DFT-r2SCAN gives the yttrium ruthenium silicide Y2RuSi2 (space group No. 127) a g(E_F) of 0.45 per eV per atom. DFT (LDA) predicts that ordered TiW0.5Mo0.5S4 (space group No. 44) has a ΔE_f of -1.37 eV/atom. r2SCAN+rVV10 predicts that Ba4SbAsO (space group No. 63) has a bulk modulus K of 40 GPa. DFT-r2SCAN gives Sc2RhPt intermetallic (space group No. 123) a volume-normalised absorption cross-section of a small spherical particle in water over 400–700 nm of 27 μm²/μm³ and a volume-normalised absorption cross-section of a small spherical particle in water over 700–1350 nm of 5.5 μm²/μm³. DFT-r2SCAN gives the zirconium tantalum carbide ZrTaC2 (space group No. 123) a crystal density of 10.27 g/cc, a formation energy with respect to competing phases of 49 meV/atom, an atomisation energy per atom of 8.07 eV/atom and a D(E_F) of 0.27 per eV per atom. DFT-r2SCAN gives Sr2In5Sn (space group I4mm) a shear modulus of 20.6 GPa, a Young's modulus (Y) of 50.9 GPa, a ν of 0.24, a crystal density of 6.02 g/cc, a K of 30.1 GPa and an elastic anisotropy index Aᵁ of 0.88. r2SCAN+rVV10 gives Cs2CuPS4 (space group No. 70) an EFG tensor eigenvalue V_zz for Cs of 10.1 ×10²¹ V/m², a cesium electric field gradient (EFG) asymmetry parameter of 0.58, a Cs quadrupolar coupling magnitude of 0.837 MHz, a frequency of the uppermost Cs NQR line of 0.173 MHz, an EFG tensor eigenvalue V_zz for Cu of -0.82 ×10²¹ V/m² and a copper electric field gradient (EFG) asymmetry parameter of 0.03. DFT-r2SCAN gives Y2FeIn (space group P4/mmm) a ρλ along the worst axis of 31.2 ×10⁻¹⁶ Ω m² and a spin polarization of the current of 42 %.